Simulation summary

Task: estimate the r2SCAN result for CuMnTe3 (P-1).
Answer: sizes of spin moments (with spin-orbit coupling, Mn) 3.69 μB and net spin moment (with spin-orbit coupling) 3.08 μB per formula unit

Task: estimate the r²SCAN+rVV10 result for LaYSb (lanthanum yttrium antimonide) (P4/nmm).
Answer: sizes of spin moments (with spin-orbit coupling, La) 0.16 μB, sizes of spin moments (with spin-orbit coupling, Y) 0.18 μB and net spin moment (with spin-orbit coupling) 0.16 μB per formula unit

Task: estimate the r2SCAN result for intermetallic TaNb$_{2}$Mn (P4/mmm).
Answer: sizes of spin moments (with spin-orbit coupling, Nb) 0.53 μB and sizes of spin moments (with spin-orbit coupling, Mn) 2.74 μB

Q: What does r²SCAN+U give for RbCr$_{2}$SnO$_{8}$ (rubidium chromium tin oxide) (C2/m)?
A: The sizes of spin moments (with spin-orbit coupling, Cr) is 0.42 μB and the net spin moment (with spin-orbit coupling) is 1.00 μB per formula unit.

Task: estimate the r2SCAN result for intermetallic FePt$_{3}$ (Pmmn).
Answer: sizes of spin moments (with spin-orbit coupling, Fe) 3.48 μB, sizes of spin moments (with spin-orbit coupling, Pt) 0.37 μB and net spin moment (with spin-orbit coupling) 4.43 μB per formula unit

Q: What does r2SCAN give for Ir$_{2}$CrGe (iridium chromium germanide) (I4/mmm)?
A: The sizes of spin moments (with spin-orbit coupling, Cr) is 2.66 μB.

Task: estimate the r²SCAN+rVV10 result for Gd$_{4}$CoAt$_{5}$ (P$\bar{1}$).
Answer: sizes of spin moments (with spin-orbit coupling, Gd) 7.09 μB and sizes of spin moments (with spin-orbit coupling, Co) 1.08 μB

Task: estimate the r²SCAN+U result for CsNpF6 (R-3).
Answer: sizes of spin moments (with spin-orbit coupling, Np) 1.66 μB and net spin moment (with spin-orbit coupling) 1.88 μB per formula unit

Q: What does r²SCAN+rVV10 give for NaHg$_{2}$OsO$_{4}$ (sodium mercury osmium oxide) (I$\bar{4}$m2)?
A: The sizes of spin moments (with spin-orbit coupling, Os) is 0.31 μB.

Task: estimate the r2SCAN result for Co4Ni2Ir3 (C2/m).
Answer: sizes of spin moments (with spin-orbit coupling, Co) 2.02 μB, sizes of spin moments (with spin-orbit coupling, Ni) 0.72 μB, sizes of spin moments (with spin-orbit coupling, Ir) 0.41 μB and net spin moment (with spin-orbit coupling) 10.12 μB per formula unit

Task: estimate the r²SCAN+rVV10 result for Rb2LiPuBr5 (Cmc21).
Answer: sizes of spin moments (with spin-orbit coupling, Pu) 5.25 μB and net spin moment (with spin-orbit coupling) 5.86 μB per formula unit

Task: estimate the r²SCAN+U result for Cu$_{2}$CoTeO$_{6}$ (C2/c).
Answer: sizes of spin moments (with spin-orbit coupling, Cu) 0.61 μB, sizes of spin moments (with spin-orbit coupling, Co) 2.48 μB and net spin moment (with spin-orbit coupling) 1.01 μB per formula unit